Calculated properties

We ran r²SCAN on calcium metagermanate wollastonite [P-1] and found that its percent change of axes for 1 percent of volume (a) is 0.32, its percent change of axes for 1 percent of volume (b) is 0.30 and its percent change of axes for 1 percent of volume (c) is 0.40.
We ran r²SCAN on TlCuPO4 [C2/c] and found that its percent change of axes for 1 percent of volume (a) is 0.57, its percent change of axes for 1 percent of volume (b) is -0.14 and its percent change of axes for 1 percent of volume (c) is 0.58.
When Sn4As3 [R-3m] is calculated with r2SCAN+rVV10, the percent change of axes for 1 percent of volume (a) is 0.27 and the percent change of axes for 1 percent of volume (c) is 0.46.
We ran r²SCAN on CaRh2B2 [Fddd] and found that its percent change of axes for 1 percent of volume (a) is 0.40, its percent change of axes for 1 percent of volume (b) is 0.29 and its percent change of axes for 1 percent of volume (c) is 0.31.
We ran r2SCAN+U on BaYFe2O5 [P4/mmm] and found that its percent change of axes for 1 percent of volume (a) is 0.23 and its percent change of axes for 1 percent of volume (c) is 0.54.
When θ-aluminium trifluoride is calculated with r²SCAN, the percent change of axes for 1 percent of volume (a) is 0.33 and the percent change of axes for 1 percent of volume (c) is 0.34.
When K5Te3 [I4/m] is calculated with r2SCAN+rVV10, the percent change of axes for 1 percent of volume (a) is 0.31 and the percent change of axes for 1 percent of volume (c) is 0.37.
We ran r²SCAN on Ag3Zn2F7 [I4/mmm] and found that its percent change of axes for 1 percent of volume (a) is 0.36 and its percent change of axes for 1 percent of volume (c) is 0.28.
When AgMgInSe3 [Cm] is calculated with r2SCAN+rVV10, the percent change of axes for 1 percent of volume (a) is 0.30, the percent change of axes for 1 percent of volume (b) is 0.34 and the percent change of axes for 1 percent of volume (c) is 0.34.
When Ti2VO6 [Pnnm] is calculated with r2SCAN+U, the percent change of axes for 1 percent of volume (a) is 0.62, the percent change of axes for 1 percent of volume (b) is 0.21 and the percent change of axes for 1 percent of volume (c) is 0.17.
We ran r²SCAN on WRu3 [P63/mmc] and found that its percent change of axes for 1 percent of volume (a) is 0.35 and its percent change of axes for 1 percent of volume (c) is 0.30.